Simulation summary

Ca2Ga3Al2 [#12] | r2SCAN | product of resistivity and electron mean free path along the least favourable axis: 34.8 ×10⁻¹⁶ Ω m²
ZrTi2Ru [#71] | r2SCAN | product of resistivity and electron mean free path along the least favourable axis: 13.2 ×10⁻¹⁶ Ω m²
NbCu [#63] | r2SCAN | product of resistivity and electron mean free path along the least favourable axis: 20.2 ×10⁻¹⁶ Ω m²
PtAg4Au3 [#12] | r2SCAN | product of resistivity and electron mean free path along the least favourable axis: 12.5 ×10⁻¹⁶ Ω m²